Simulation summary

Calculations on tetragonal MgRuBi [I4/mmm] with r2SCAN yield a modulus of the ruthenium nuclear quadrupole coupling e²Qq/h of 55.7 MHz, a highest Ru NQR frequency of 16.6 MHz, an electric field gradient V_zz at Bi of -28.0 ×10²¹ V/m², a η_Q(Bi) of 0.00, a modulus of the bismuth nuclear quadrupole coupling e²Qq/h of 285 MHz and a highest Bi NQR frequency of 47.6 MHz.
With r2SCAN+rVV10, we obtain for monoclinic LaGaI4 [C2/m] a number of electrons in occupied 5p states per I atom of 5.2 and an occupied I 5p band centre relative to the VBM of -2.36 eV.
Calculations on orthorhombic RhBi3 [Pnma] with r2SCAN+rVV10 yield a compression modulus of 49 GPa.
With r2SCAN, we obtain for NaBC4O8 [Cmcm] an avg. Bader charge (Na) of 0.92 e, an avg. Bader charge (B) of 2.42 e, an avg. Bader charge (C) of 1.75 e and an avg. Bader charge (O) of -1.29 e.
Calculations on TiV2O6 [C2/m] with r2SCAN+U yield a second-order elastic constant C11 of 185 GPa, a second-order elastic constant C12 of 49.5 GPa, a second-order elastic constant C13 of 152 GPa, a second-order elastic constant C22 of 209 GPa, a second-order elastic constant C23 of 105 GPa and a second-order elastic constant C33 of 237 GPa.
Calculations on monoclinic InCrS2 [Cm] with r2SCAN yield an occupied S 3p band centre relative to the VBM of -2.97 eV.
With r2SCAN + SOC, we obtain for electrons in Sr2AgCuSe2F2 [P-4m2] a Seebeck coefficient α for a doping density of 1e+18/cm³ at room temperature of -340 μV/K, a Seebeck coefficient α for a doping density of 1e+19/cm³ at room temperature of -158 μV/K and a Seebeck coefficient α for a doping density of 1e+20/cm³ at room temperature of -45 μV/K.
With r2SCAN+rVV10, we obtain for orthorhombic RbH2SeI [Pmma] a modulus of the iodine nuclear quadrupole coupling e²Qq/h of 71.7 MHz and a highest I NQR frequency of 20.3 MHz.